Computed values

[r2SCAN] VWMo (#107): interband contribution to ε_2 at 3 eV = 22, interband contribution to ε_2 at 5 eV = 21
[r2SCAN] Pt₈In₂Bi (#123): interband contribution to ε_2 at 3 eV = 12, interband contribution to ε_2 at 5 eV = 6.4